First-principles data

Formula, Symmetry, Functional, Result
orthorhombic Li5BiS4, Immm, DFT (r2SCAN), main component V_zz of the EFG tensor at Bi -6.75 ×10²¹ V/m²; asymmetry parameter of the electric field gradient at Bi 0.68; Bi NQCC (absolute value) 68.9 MHz; highest zero-field quadrupole resonance frequency of the Bi nuclei 11.0 MHz
Fm-3m BaS(100) deposited on P4_2/mnm ZnF2(110), -, r2SCAN+rVV10, ideal work of separation (W_sep) 0.530 J/m2; shortest distance across the interface 2.94 Å; interfacial dipole energy -0.943 eV